formula, space group, method, result
NbPdSi, Pnma, r2SCAN+rVV10, unit cell volume (12 atoms) 179.4 Å³; volume per atom 14.95 Å³
tetragonal BaZn2AgSi, "I4mm, no. 107", PET-OMAD-S (machine-learned potential), unit cell volume 209.9 Å³; number of formula units Z 2
Pd9Cd2In, P-3m1, optPBE-vdW, unit cell volume (Z = 1) 199.0 Å³; volume per atom 16.59 Å³
ZrPt2NiGe4, Pm, PBEsol, unit cell volume 131.7 Å³; number of formula units Z 1
triclinic C3H5N3O4S, "P-1, no. 2", r2SCAN+rVV10, unit cell volume 314.2 Å³; number of formula units Z 2; volume per atom 9.820 Å³
W3ReSe8, P-6m2, PBE+D3(BJ), unit cell volume (Z = 1) 236.6 Å³
monoclinic W2Ni3Os3, "Pm, no. 6", PBE, unit cell volume (Z = 1) 107.4 Å³
rock-salt HfC, Fm-3m, r2SCAN+SOC, unit cell volume (8 atoms) 99.67 Å³
MgRu2P2, I4/mmm, r2SCAN, unit cell volume 147.8 Å³; number of formula units Z 2; volume per atom 14.78 Å³
monoclinic In2Hf2O7, "C2/m, no. 12", SevenNet-l3i5 (machine-learned potential), unit cell volume (Z = 2) 343.0 Å³
monoclinic C22H14N2, "P21/c, no. 14", HSE06+D3(BJ), unit cell volume 695.0 Å³; number of atoms in the cell 76
cubic Pt6Zn2N, "Fm-3m, no. 225", r2SCAN+rVV10, unit cell volume 512.9 Å³; number of formula units Z 4
tetragonal CaCu6Ge2, "P4/mmm, no. 123", PBEsol, unit cell volume (Z = 1) 130.5 Å³
CsRbNa4Ag6P4, P2/m, HSE06, unit cell volume 396.0 Å³; number of formula units Z 1
sellaite (MgF2), -, PET-OMAD-S+D3(BJ) (machine-learned potential), unit cell volume (6 atoms) 64.77 Å³; volume per atom 10.80 Å³
Ruddlesden–Popper Ba3Zr2O7, -, r2SCAN+rVV10, unit cell volume (Z = 2) 382.3 Å³; volume per atom 15.93 Å³
orthorhombic Mg3ZrSc2Pd6, "Immm, no. 71", HSE06, unit cell volume (Z = 2) 411.0 Å³
tetragonal ZrNbNi2Si4, "P4mm, no. 99", PBEsol, unit cell volume 113.5 Å³; number of formula units Z 1
wurtz-stannite Cu2HgSiS4, -, HISS, unit cell volume 309.3 Å³; number of formula units Z 2
trigonal Ga3PAs2, "P3m1, no. 156", GFN1-xTB (tight binding), unit cell volume 281.9 Å³; number of formula units Z 2
monoclinic Pb2SiTeSe3, "P21/m, no. 11", PBEsol, unit cell volume 388.3 Å³; number of formula units Z 2; volume per atom 27.73 Å³
monoclinic CsCu2Se2, "C2/m, no. 12", r2SCAN+rVV10, unit cell volume 944.8 Å³; number of atoms in the cell 40
tetragonal CaZn3O4, "I-42m, no. 121", r2SCAN, unit cell volume (16 atoms) 208.8 Å³
trigonal BaScIrO6, "P312, no. 149", BEEF-vdW, unit cell volume 146.0 Å³; number of formula units Z 1